Computed values

1. Ca2BiCl (R-3m): r2SCAN+rVV10 net moment 0.00 μB/atom
2. CaLu2UN4 (I4/mmm): r²SCAN net moment 0.00 μB/atom
3. Hf2Ge (I4/mcm), -1.2% biaxial strain in the (001) plane: BLYP (remark: doubtful: the k-mesh, or the interpolation on it, may be too coarse) density of states within about 0.2 eV of the Fermi level 0.452 states/eV per atom
4. NaBa2MoO6 (Fm-3m): r2SCAN+U largest atomic moment 0.17 μB, magnetisation 0.08 T, size of the spin polarisation at Fermi level 100 %, lead of parallel spins over the best other order 12 meV per magnetic atom
5. FrFeF3 (Ama2): r2SCAN+U largest atomic moment 3.45 μB, magnetisation 0.00 T, lead of parallel spins over the best other order -11 meV per magnetic atom
6. β-brass (CuZn), +2% biaxial strain in the (111) plane, other dimensions held: r²SCAN lowest optical phonon at the zone centre (negative if imaginary) 184.0 cm⁻¹
7. Mg2AuGa (Fm-3m): r²SCAN width of the hyperbolic range of photon energy 0.00 eV, chroma C* 2, lightness L* 96, redness a* 0.00, yellowness b* 2, least plasma energy over polarisations 8.85 eV
8. SnZnO2 (P4mm), at 1.5 GPa: r2SCAN+rVV10 volume 15.8 Å³/atom
9. TaAs2S2 (P3m1): r2SCAN+D3 volume 20.6 Å³/atom
10. GaB2N2P (I-4m2): GGA-PBE theoretical band gap 0.93 eV
11. Er2NiGe6 (Amm2): r²SCAN energy of formation -0.53 eV/atom
12. Tl2AgCuF6 (Fm-3m): HSE06+D3 largest atomic moment 1.23 μB, magnetisation 0.00 T
13. TiGe2N4 (P-3m1): r2SCAN+rVV10 energy of formation -0.69 eV/atom
14. bismuth oxysulphide (Bi2O2S) (Pnnm): r²SCAN (remark: without LO-TO splitting) top optical phonon 546 cm-1
15. CuNb2PS2 (P-6m2): r²SCAN energy of formation -1.01 eV/atom
16. Mg4HgO5 (R-3m), temperature: 300: Boltzmann equation in PBEsol mean lattice thermal conductivity at 300 K by the Boltzmann equation in PBEsol 14.80 W/(m K), lattice thermal conductivity in its worst direction at 300 K by the Boltzmann equation in PBEsol 6.65 W/(m K), ratio of the best direction's lattice thermal conductivity to the worst's at 300 K by the Boltzmann equation in PBEsol 2.84, mean width of the phonons, as a share of their frequency, at 300 K by the Boltzmann equation in PBEsol 1.2 %, share of the lattice thermal conductivity that is tunnelling between modes at 300 K by the Boltzmann equation in PBEsol 3 %